DFT results

At the PET-OMAD-S (machine-learned potential) level, CdHg3Sn2Si2P8 (C2) shows a volume of the unit cell of 734.1 Å³, a number of formula units Z of 2 and a volume per atom of 22.94 Å³.